Computed values

compound	space group	theory	result
Mo3TeSe4S	P3m1	r2SCAN+rVV10	net moment 0.00 μB per atom
Rb3ScOF4	Immm	r2SCAN	volume 18.6 Å³ per atom